Task: estimate the PBEsol result for YbPbS2 in R-3m.
Answer: unit-cell volume (hexagonal axes) 283.9 Å³ and number of formula units Z 3